Ni3Pd in R-3m, rhombohedral was studied in r²SCAN, where its magnetic moment equals 2.71 μB per formula unit.
CaGaP in Pnma was studied in r²SCAN+rVV10, where its net magnetic moment equals 0.00 μB/formula unit.
Within r²SCAN, LiCN2H in R3, rhombohedral is found to have a total moment μ_tot of 0.00 μB per formula unit.
Cs2(HF2)Br in C2/m, monoclinic was studied in r²SCAN+rVV10, where its magnetic moment equals 0.00 μB/formula unit.
Mn2InN in I4/mmm, tetragonal was studied in r²SCAN, where its total magnetic moment equals 0.00 μB/formula unit.
La2Zn5Ga3 in Ibam, orthorhombic was studied in r²SCAN, where its net moment per formula unit equals 0.00 μB.
Within r²SCAN, MnCuAl2 in P4/mmm, tetragonal is found to have a total spin moment of 0.00 μB per formula unit.
Within GGA-PBE, Li2PdSi in F-43m, cubic is found to have a net magnetic moment of 0.00 μB/formula unit.
LuAg4Sc3S8 in R3m, rhombohedral was studied in r²SCAN, where its total magnetic moment equals 0.00 μB per formula unit.
Y2CoNi3Ge4 in P-4m2 was studied in r²SCAN (remark: other calculations of this phase find no net moment), where its total spin moment equals 1.22 μB/formula unit.
Within GGA-PBEsol, MnRhTe in F-43m, cubic is found to have a magnetic moment of 4.00 μB per formula unit.
LiHgVO4 in Imma, orthorhombic was studied in r²SCAN, where its net magnetic moment equals 0.00 μB per formula unit.
Within r²SCAN, MgBeBN in P63/mmc, hexagonal is found to have a magnetic moment of 0.00 μB/formula unit.
Sr2HfSe4 in Pbca, orthorhombic was studied in r²SCAN+rVV10, where its net magnetic moment equals 0.00 μB/formula unit.
Within r²SCAN, Fe9Al2B9 in Cmcm, orthorhombic is found to have a total spin moment of 15.6 μB/formula unit.
Within r²SCAN, WRuB4 in P-6m2, hexagonal is found to have a magnetic moment of 0.00 μB per formula unit.
Within r²SCAN+U+rVV10, CaMn2O4 in C2221, orthorhombic is found to have a net magnetic moment of 0.00 μB/formula unit.
TiV3 in Fm-3m, cubic was studied in r²SCAN, where its magnetic moment equals 0.9 μB per formula unit.
FePt2Ga in I4/mmm was studied in optB88-vdW, where its magnetic moment per formula unit equals 3.28 μB.
Cs3W2Mo4As6 in I4/mmm, tetragonal was studied in r²SCAN, where its net moment per formula unit equals 0.00 μB.
Within LDA, VNbS4 in P-6m2, hexagonal is found to have a total magnetic moment of 0.34 μB/formula unit.
KGdTe4 in P4/nbm, tetragonal was studied in r²SCAN (remark: other calculations of this phase find no net moment), where its net moment equals 7.00 μB/formula unit.
Zr9V4Rh in P63/mmc, hexagonal was studied in GGA-PBE, where its total magnetic moment equals 0.00 μB per formula unit.
double perovskite Ba2CoMoO6 was studied in r²SCAN+U, where its magnetic moment equals 0.00 μB/formula unit.